DFT results

the YRh2(110) (Fd-3m)/GaP(110) (F-43m) interface was studied in r2SCAN+rVV10, where its shortest nearest-neighbour distance across the interface equals 2.27 Å and its dipole-induced potential shift at the interface equals -0.649 eV.